Calculated properties

Task: estimate the DFT-r2SCAN result for rutile germanium dioxide.
Answer: thermal pressure slope ∂P_th/∂T along a at 300 K 3.8 MPa/K, ∂P_b/∂T at constant strain at 300 K 3.8 MPa/K and c-axis thermal pressure coefficient at 300 K 3.9 MPa/K

Q: What does DFT-r2SCAN give for MgB4 (space group Pnma)?
A: The thermal pressure slope ∂P_th/∂T along a at 300 K is 1.6 MPa/K, the ∂P_b/∂T at constant strain at 300 K is 3.2 MPa/K and the c-axis thermal pressure coefficient at 300 K is 4.5 MPa/K.

Q: What does DFT-r2SCAN give for Bi2GeO5 (space group Cmc21)?
A: The thermal pressure slope ∂P_th/∂T along a at 300 K is 2.1 MPa/K, the ∂P_b/∂T at constant strain at 300 K is 2.1 MPa/K and the c-axis thermal pressure coefficient at 300 K is 1.7 MPa/K.

Task: estimate the r2SCAN+rVV10 result for CuAu-ordered Ga2SbAs (space group P-4m2).
Answer: thermal pressure slope ∂P_th/∂T along a at 300 K 1.2 MPa/K, ∂P_b/∂T at constant strain at 300 K 1.2 MPa/K and c-axis thermal pressure coefficient at 300 K 1.2 MPa/K

Task: estimate the DFT-r2SCAN result for dicalcium cuprate (space group Immm).
Answer: thermal pressure slope ∂P_th/∂T along a at 300 K 4.4 MPa/K, ∂P_b/∂T at constant strain at 300 K 4.3 MPa/K and c-axis thermal pressure coefficient at 300 K 4.5 MPa/K

Q: What does r2SCAN+rVV10 give for rhombohedral antimony telluride?
A: The thermal pressure slope ∂P_th/∂T along a at 300 K is 1.7 MPa/K, the ∂P_b/∂T at constant strain at 300 K is 1.7 MPa/K and the c-axis thermal pressure coefficient at 300 K is 1.1 MPa/K.

Task: estimate the DFT-r2SCAN result for diniobium carbide (space group P-3m1).
Answer: thermal pressure slope ∂P_th/∂T along a at 300 K 3.4 MPa/K, ∂P_b/∂T at constant strain at 300 K 3.4 MPa/K and c-axis thermal pressure coefficient at 300 K 2.8 MPa/K

Task: estimate the DFT-r2SCAN result for molybdenum phosphide (space group P-6m2).
Answer: thermal pressure slope ∂P_th/∂T along a at 300 K 3.5 MPa/K, ∂P_b/∂T at constant strain at 300 K 3.5 MPa/K and c-axis thermal pressure coefficient at 300 K 4.4 MPa/K

Q: What does r2SCAN+U give for Ba3NiNb2O9 (space group P-3m1)?
A: The thermal pressure slope ∂P_th/∂T along a at 300 K is 4.4 MPa/K, the ∂P_b/∂T at constant strain at 300 K is 4.4 MPa/K and the c-axis thermal pressure coefficient at 300 K is 4.4 MPa/K.

Q: What does DFT-r2SCAN give for wurtzite GaAs (space group P63mc)?
A: The thermal pressure slope ∂P_th/∂T along a at 300 K is 1.4 MPa/K, the ∂P_b/∂T at constant strain at 300 K is 1.4 MPa/K and the c-axis thermal pressure coefficient at 300 K is 1.4 MPa/K.